Calculated properties

r²SCAN predicts that Ca5Mn2N6 [Pm] has a unit cell volume (Z = 1) of 218.1 Å³.